Calculated properties

| crystal | symmetry | method | remark | result |
|---|---|---|---|---|
| Fe1 Ga1 Se4 Tl2 | #8 | r²SCAN+rVV10 | - | conventional cell volume (16 atoms) 435.2 Å³ |
| Ir2 O6 Y1 | #162 | r2SCAN meta-GGA | - | conventional cell volume 112.1 Å³; number of formula units Z 1; volume per atom 12.46 Å³ |
| Bi3 Li1 Zr2 | #115 | r²SCAN+rVV10 | - | conventional cell volume 146.6 Å³; number of atoms in the cell 6 |
| Ge2 La3 Pt2 | #71 | HSE06 hybrid DFT | - | conventional cell volume 355.7 Å³; number of atoms in the cell 14 |
| Rh7 Sb1 | #225 | r2SCAN meta-GGA | - | conventional cell volume (32 atoms) 460.8 Å³ |
| LiSr2AgP2 | P-6m2 | DFT (PBEsol) | - | conventional cell volume (Z = 1) 132.2 Å³; volume per atom 22.03 Å³ |
| C1 Te1 Y2 | #227 | r2SCAN meta-GGA | - | conventional cell volume 1438 Å³; number of formula units Z 16 |
| Mg3 S1 Se1 Te1 | #8 | SevenNet-0 (machine-learned potential) | - | conventional cell volume (12 atoms) 332.0 Å³ |
| Ga1 In2 Se4 | #156 | PBE+D3(BJ) | - | conventional cell volume 190.2 Å³; number of formula units Z 1 |
| Ge1 Pb3 S4 | #160 | HSE06 hybrid DFT | - | conventional cell volume (hexagonal axes) 625.2 Å³; number of atoms in the cell 24 |
| wurtzite CdS | #186 | PET-OMAD-S (machine-learned potential) | - | conventional cell volume 99.01 Å³; number of formula units Z 2 |
| CsBa(CO3)2 | C2/c | r2SCAN meta-GGA | - | conventional cell volume (Z = 4) 739.2 Å³ |
| Al1 Co1 Si1 | #62 | r2SCAN meta-GGA | - | conventional cell volume 143.6 Å³; number of formula units Z 4; volume per atom 11.97 Å³ |
| YAB (YAl3(BO3)4) | - | PBE0 | - | conventional cell volume (hexagonal axes, 60 atoms) 538.2 Å³ |
| La2Cu3InGa4 | P-4m2 | r2SCAN meta-GGA | - | conventional cell volume (Z = 1) 194.1 Å³ |
| As1 La4 S7 | #115 | DFT (PBEsol) | - | conventional cell volume 263.8 Å³; number of formula units Z 1 |
| orthorhombic tridymite (SiO2) | #20 | non-SCC DFTB (tight binding) | - | conventional cell volume 333.7 Å³; number of atoms in the cell 24 |
| Ca4Ga6O13 | I-43m | HSE12s | - | conventional cell volume (Z = 2) 720.3 Å³ |
| Sr2TeCl2 | P-3m1 | r²SCAN+rVV10 | - | conventional cell volume (5 atoms) 158.1 Å³; volume per atom 31.62 Å³ |
| P1 Pt6 Y2 | #166 | r2SCAN meta-GGA | - | conventional cell volume (hexagonal axes, Z = 3) 470.0 Å³ |
| Ge1 Hf5 Sn2 Zr1 | #38 | r2SCAN meta-GGA | - | conventional cell volume 382.0 Å³; number of atoms in the cell 18; volume per atom 21.22 Å³ |
| Mg1 Se4 V2 | #227 | DFT (PBEsol) | - | conventional cell volume (Z = 8) 1211 Å³ |
| C1 Cu1 Ga1 | #216 | PET-OMAD-S (machine-learned potential) | - | conventional cell volume 131.7 Å³; number of atoms in the cell 12 |
| Cs2BaCd2S4 | C2/m | optB88-vdW | - | conventional cell volume (18 atoms) 573.3 Å³ |
| Be1 Co1 | #221 | DFT (PBE) | - | conventional cell volume (2 atoms) 17.42 Å³ |
| CaPdAuZn | R3m | DFT (PBEsol) | - | conventional cell volume (hexagonal axes, Z = 3) 239.2 Å³ |
| As1 Mg4 Si1 | #65 | r2SCAN meta-GGA | - | conventional cell volume 292.8 Å³; number of formula units Z 2 |
| As1 Cu3 Se2 Te2 | #5 | HSEsol+SOC | - | conventional cell volume (Z = 2) 370.9 Å³ |
| MnAs2 | Pnnm | r2SCAN meta-GGA | - | conventional cell volume 111.0 Å³; number of atoms in the cell 6 |
| O3 Ta1 Tl1 | #57 | DFT (PBEsol) | doubtful | conventional cell volume 353.7 Å³; number of atoms in the cell 20 |
| SrBi2O4 | C2/m | r²SCAN+rVV10 | - | conventional cell volume (Z = 4) 497.3 Å³; volume per atom 17.76 Å³ |
| Hf2InC MAX phase | - | r2SCAN meta-GGA | - | conventional cell volume (8 atoms) 140.6 Å³; volume per atom 17.58 Å³ |